Computed values

We ran PBEsol on TlBPAs [R3m] and found that its unit-cell volume (hexagonal axes) is 236.6 Å³, its number of formula units Z is 3 and its volume per atom is 19.71 Å³. When YAlO3 [R32] is calculated with MS1, the unit-cell volume (hexagonal axes) is 343.4 Å³, the number of formula units Z is 6 and the volume per atom is 11.45 Å³. When Li7Ni2 [P-31m] is calculated with LDA, the unit-cell volume is 117.4 Å³, the number of atoms in the cell is 9 and the volume per atom is 13.05 Å³. When Y2MnZrS6 [R3] is calculated with HSE06, the unit-cell volume (hexagonal axes, 30 atoms) is 688.9 Å³. When Sc4Pd2HgIn [C2/m] is calculated with PBEsol, the unit-cell volume is 310.2 Å³, the number of formula units Z is 2 and the volume per atom is 19.39 Å³. We ran HSE06 on Nb2Rh2AlSb [I-42d] and found that its unit-cell volume (Z = 4) is 441.4 Å³. We ran r2SCAN on V2Mn3CoSi2 [R3m] and found that its unit-cell volume (hexagonal axes, Z = 3) is 263.0 Å³ and its volume per atom is 10.96 Å³. When CaAu8Al4 [I4/mmm] is calculated with r2SCAN, the unit-cell volume (Z = 2) is 459.9 Å³.